DFT results

Compound	Symmetry	Theory	Result
Zr₂Al	#140	PET-MAD-S 1.6 (machine-learned potential)	cell volume V 255.9 Å³; number of formula units Z 4
BaCa₂Al	#11	r²SCAN	cell volume V (8 atoms) 322.0 Å³
AgInSSe	Cc	DFT-LDA	cell volume V 400.9 Å³; number of atoms in the cell 16
zincblende ZnSe	-	MACE-MPA-0 (machine-learned potential)	cell volume V 189.9 Å³; number of atoms in the cell 8; volume per atom 23.74 Å³